{"formula": "4H-silicon carbide", "case": "(C_Si–O_C) defect complex", "xc": "r2SCAN meta-GGA", "binding energy (positive if they attract) (C_Si(0) + O_C(+2) → C_Si–O_C(+2)) [eV]": 1.55, "binding energy (positive if they attract) (C_Si(0) + O_C(+1) → C_Si–O_C(+1)) [eV]": 2.34, "binding energy (positive if they attract) (C_Si(0) + O_C(0) → C_Si–O_C(0)) [eV]": 2.16}
{"formula": "C₁₀H₁₄MnN₄O₈", "sg": "P1̄", "xc": "r2SCAN+rVV10", "elastic constant (C45) [GPa]": 2.7, "elastic constant (C46) [GPa]": -3.8, "elastic constant (C56) [GPa]": 2.0}
{"formula": "Sn4SiAs6", "sg": "Cc", "xc": "r2SCAN+rVV10", "field gradient Vzz (Si) [×10²¹ V/m²]": -0.87, "field gradient's asymmetry (Si)": 0.89}
{"formula": "Mn₂SnSe₄", "sg": "P2/m", "xc": "GGA-PBEsol", "remark": "doubtful: it relaxed to a cell whose proportions differ from the given one's by over 8%", "bulk modulus [GPa]": 49}
{"formula": "AuZnAl₄", "sg": "I4₁/amd", "case": "at the lattice parameters of NiZnAl₄", "xc": "HSE06 hybrid DFT", "density of states within about 0.4 eV of the Fermi level [states/eV per atom]": 0.183}
{"formula": "CaCuAl₃", "sg": "Pnma", "xc": "r2SCAN meta-GGA", "mean interband ε2 from 800 to 2500 nm": 36}
{"formula": "Y₃MnAl₃Ge₂", "sg": "P6̄2m", "xc": "optB88-vdW", "remark": "not the ground state", "density of states within about 0.2 eV of the Fermi level [states/eV per atom]": 0.569, "spin polarisation near the Fermi level [%]": -59.13, "largest spin moment on one atom [μB]": 2.104}
{"formula": "Bi₂Te₂Se(0001)/MoSe₂(0001) interface", "xc": "r2SCAN+rVV10 with HSE06 band edges", "valence offset (film less substrate) [eV]": -0.0763, "conduction offset (film less substrate) [eV]": -1.18}